DFT results

ordered Ge0.5Si0.5C in P-6m2
functional: PET-OMAD-S+D3(BJ) (machine-learned potential)
unit cell volume: 56.36 Å³
number of atoms in the cell: 4

Lu2MoO6 in I-42m
functional: GGA-PBEsol
volume of the conventional unit cell: 241.1 Å³
number of atoms in the cell: 18
volume per atom: 13.39 Å³

Au1 Ge2 Rh1 S6 in Pm
functional: r2SCAN+rVV10
unit cell volume (20 atoms): 415.2 Å³

iron telluride in P63/mmc
functional: GGA-PBEsol
unit cell volume: 69.15 Å³
number of formula units Z: 2
volume per atom: 17.29 Å³

As2 N2 Zr3 in P-3m1
functional: GGA-PBEsol
volume of the unit cell: 106.6 Å³
number of atoms in the cell: 7
volume per atom: 15.23 Å³

MgTiIrZn in F-43m
functional: HSE
unit cell volume (16 atoms): 241.4 Å³

hexagonal zinc selenide
functional: GGA-PBE
conventional cell volume (Z = 2): 94.26 Å³

Mo4 S7 Se1 in R3m
functional: GGA-PBE
unit cell volume (hexagonal axes): 678.3 Å³
number of formula units Z: 3
volume per atom: 18.84 Å³

Nb5 Ru1 Si2 in P-4m2
functional: r²SCAN
unit cell volume (Z = 1): 126.9 Å³

BN in Fmm2
functional: vdW-DF3-opt2
volume of the conventional unit cell (8 atoms): 71.34 Å³
volume per atom: 8.918 Å³

Zn2SeTe in P3m1
functional: Stillinger-Weber (force field)
cell volume (4 atoms): 102.6 Å³

alumotantite (aluminum tantalate)
functional: r2SCAN+rVV10
unit-cell volume (Z = 4): 238.8 Å³
volume per atom: 9.950 Å³